First-principles data

compound, symmetry, system, theory, result, experimental value
FrInS2, C2/c, -, r²SCAN, a-axis lattice constant 8.048 Å; b-axis lattice constant 12.38 Å; lattice constant c 6.448 Å; density 4.589 g/cm3; ⟨dNN⟩ 2.794 Å; cell angle beta (conventional cell) 115.1 deg, -
rutile TiO2, -, -, r2SCAN0, a-axis lattice constant 4.557 Å; lattice constant c 2.940 Å, a = 4.58 Å (rutile)
Au2Ni2V2O11, C2/m, -, PBE+U, a-axis lattice constant 14.66 Å; b-axis lattice constant 3.388 Å; lattice constant c 10.49 Å; cell angle beta (conventional cell) 125.1 deg, -
Al2Se3, Imm2, -, r²SCAN, a-axis lattice constant 3.850 Å; b-axis lattice constant 11.66 Å; lattice constant c 5.641 Å; density 3.816 g/cm3; ⟨dNN⟩ 2.361 Å, "Al2Se3 (defect wurtzite, P63mc): density 3.91 g/cm³"
L12 PdAu3, Pm-3m, -, PBE+D3, a-axis lattice constant 4.045 Å, -
MgMnSe2, P-4m2, -, GGA-PBEsol, a-axis lattice constant 4.166 Å; lattice constant c 5.828 Å; density 3.895 g/cm3; ⟨dNN⟩ 2.528 Å; shortest Mg–neighbor distance in the first coordination shell 2.569 Å; longest center-to-vertex distance in the Mg coordination polyhedron 2.569 Å, -
Sc5GaN6, C2/m, +1% equibiaxial strain in (001), HSE, a-axis lattice constant 5.518 Å; b-axis lattice constant 9.552 Å; lattice constant c 5.448 Å; density 4.653 g/cm3; ⟨dNN⟩ 2.230 Å; shortest Sc–neighbor distance in the first coordination shell 2.228 Å, -
NiAu3, P4/mmm, -, r²SCAN, a-axis lattice constant 2.925 Å; lattice constant c 7.354 Å; density 17.15 g/cm3; ⟨dNN⟩ 2.700 Å, -